- tetragonal Sr4Cu4Sc3AlN4 in I4mm: DFT (PBEsol) volume of the unit cell 595.3 Å³, number of formula units Z 2
- trigonal CsHgScF6 in P312: PET-MAD-S 1.6 (machine-learned potential) unit cell volume 189.3 Å³, number of formula units Z 1
- chrysoberyl (BeAl2O4): r2SCAN meta-GGA volume of the conventional unit cell (28 atoms) 227.4 Å³, volume per atom 8.120 Å³
- WO3 in R3c: optB86b-vdW volume of the unit cell (hexagonal axes) 316.1 Å³, number of atoms in the cell 24
- tetragonal AgAlSiSe4 in I-4: DFT-LDA cell volume 319.9 Å³, number of atoms in the cell 14
- rhombohedral KMg2Cd2P3 in R-3m: r²SCAN+rVV10 volume of the unit cell (hexagonal axes) 562.0 Å³, number of atoms in the cell 24
- δ-Er2S3: HSEsol unit cell volume 672.3 Å³, number of formula units Z 6
- cubic Ca4TeSe3 in Pm-3m: r2SCAN meta-GGA cell volume V 222.6 Å³, number of formula units Z 1
- rhombohedral CsY3Hf2Zr2N8 in R-3m: r²SCAN+rVV10 volume of the conventional unit cell (hexagonal axes) 672.5 Å³, number of atoms in the cell 48, volume per atom 14.01 Å³
- Sc2Co in I4/mcm: DFT (PBEsol) unit cell volume 214.2 Å³, number of atoms in the cell 12, volume per atom 17.85 Å³
- cubic FeGe in Pm-3m: SCAN volume of the unit cell (Z = 1) 23.10 Å³
- rhombohedral Bi2Ge7Te10 in R3m: r²SCAN+rVV10 cell volume V (hexagonal axes) 1626 Å³, number of formula units Z 3
- triclinic Li2TeO3 in P-1: r²SCAN+rVV10 cell volume V 157.7 Å³, number of formula units Z 2
- cubic HfNH in F-43m: DFT (PBEsol) volume of the conventional unit cell 119.1 Å³, number of atoms in the cell 12, volume per atom 9.928 Å³
- hexagonal Na3Bi in P6_3/mmc: RPBE volume of the unit cell 265.3 Å³, number of formula units Z 2
- orthorhombic Ga in Cmcm: r²SCAN+D3(BJ) cell volume V 70.85 Å³, number of atoms in the cell 4
- hexagonal MoReSe4 in P-6m2: rVV10 cell volume V 128.8 Å³, number of formula units Z 1
- hexagonal RbSrCO3F in P-6m2: r2SCAN meta-GGA unit cell volume 116.2 Å³, number of atoms in the cell 7
- tetragonal Bi3FeAl2O9 in P4/mmm: DFT (PBE) unit cell volume (15 atoms) 166.1 Å³
- monoclinic SCl2·H2O in P2_1: r²SCAN+D4 volume of the unit cell (Z = 2) 226.0 Å³
- tetragonal Ti3Fe2In in P4/mmm: DFT (PBEsol) volume of the conventional unit cell 87.20 Å³, number of formula units Z 1
- orthorhombic Y2Pt2In in Immm: vdW-DF2 (remark: doubtful: it relaxed to a cell whose proportions differ from the given one's by over 8%) conventional cell volume (10 atoms) 243.1 Å³
- cubic In2O in Pn-3m: DFT-LDA unit-cell volume (Z = 2) 122.7 Å³, volume per atom 20.44 Å³
- tetragonal Ba3BN3 in P4/mmm: r²SCAN+SOC cell volume V (7 atoms) 147.7 Å³
- tetragonal Pb5S3Se2 in I4/mmm: MACE-MPA-0 (machine-learned potential) unit cell volume 569.7 Å³, number of formula units Z 2
- NaVTeO6 in P3: DFT (PBEsol) cell volume V (Z = 1) 115.9 Å³, volume per atom 12.88 Å³
- AgZn3V4O12 in R-3: r²SCAN+U unit cell volume (hexagonal axes) 592.2 Å³, number of formula units Z 3
- Ag3PS4 in Pmn21: HISS unit-cell volume 349.6 Å³, number of formula units Z 2, volume per atom 21.85 Å³
- rhombohedral NbSeSH in R3m: HSE06+D3 cell volume V (hexagonal axes) 187.5 Å³, number of formula units Z 3, volume per atom 15.62 Å³
- rhombohedral Na2SrGeS4 in R3c: HSE06 hybrid DFT unit cell volume (hexagonal axes, 144 atoms) 3407 Å³
- orthorhombic Cs2Se3S2 in Cmc2_1: r²SCAN+rVV10 volume of the unit cell (Z = 4) 887.6 Å³, volume per atom 31.70 Å³
- PbFCl-type LaSF: r2SCAN meta-GGA cell volume V (Z = 2) 114.6 Å³, volume per atom 19.10 Å³